Simulation summary

Formula	Symmetry	Theory	Result
intermetallic Au3Zn	I4/mmm, tetragonal	r2SCAN	unit cell volume 133.4 Å³; number of formula units Z 2; volume per atom 16.68 Å³
AlBaSiH	P3m1, trigonal	rVV10	cell volume (4 atoms) 85.62 Å³
cubic ZrBaO3	-	optB86b-vdW	unit cell volume (5 atoms) 74.20 Å³
Y2NiGe	P21/m	r2SCAN	cell volume V 173.8 Å³; number of formula units Z 2; volume per atom 21.73 Å³